Computed values

When Cs₂O₁₄Pu₃Se₂ (space group P1̄) is calculated with r2SCAN meta-GGA, the cell volume per atom is 19.3 Å^3/atom.
We ran r2SCAN meta-GGA on PSiTcW (space group Pmm2) and found that its cell volume per atom is 14.3 Å^3/atom.
When Ca₃PbS₄ (space group P4/mmm) (at 6 GPa) is calculated with PET-OMAD-S (machine-learned potential), the cell volume per atom is 21.4 Å^3/atom.
We ran SevenNet-l3i5 (machine-learned potential) on Ag2Al2STe3 (space group C2) (at 1.5 GPa) and found that its cell volume per atom is 27.9 Å^3/atom.
We ran r2SCAN meta-GGA on Ca₄CdHg₃ (space group R3̄m) and found that its cell volume per atom is 26.8 Å^3/atom.
When AgBi₄Te₂ (space group P3̄m1) is calculated with r2SCAN+rVV10, the cell volume per atom is 32.7 Å^3/atom.
When As₆Ga₂Sr₅ (space group Pbam) is calculated with r2SCAN+rVV10, the cell volume per atom is 26.9 Å^3/atom.
We ran r2SCAN meta-GGA on La₃Sc (space group C2/m) and found that its cell volume per atom is 33.6 Å^3/atom.
When silver cadmium iodide (space group P4̄2m) is calculated with r2SCAN meta-GGA, the cell volume per atom is 38.4 Å^3/atom.
When Al₃NiRu (space group Cmme) (SL with (m, n) = (2, 2)) is calculated with PET-OMat-S (machine-learned potential), the cell volume per atom is 13.4 Å^3/atom.
We ran PET-OMat-S (machine-learned potential) on CsZn4BiAs2 (space group P4/mmm) (-1% uniaxial strain along [001]) and found that its cell volume per atom is 26.2 Å^3/atom.
We ran DFT (PBEsol) on CGaNbTa (space group Pm) and found that its cell volume per atom is 14.1 Å^3/atom.
When Au₂Ga₂LuMg₂ (space group R3̄m) is calculated with r2SCAN meta-GGA, the cell volume per atom is 19.3 Å^3/atom.
When Mo₄Nb₃Ta (space group P4/mmm) is calculated with PET-MAD-S 1.6 (machine-learned potential), the cell volume per atom is 16.8 Å^3/atom.
When Ac₂O₄ (space group C2/m) is calculated with r2SCAN meta-GGA, the cell volume per atom is 17.2 Å^3/atom.
We ran r2SCAN meta-GGA on Ag₂Ba₈Rh₃ (space group C2/m) and found that its cell volume per atom is 41.8 Å^3/atom.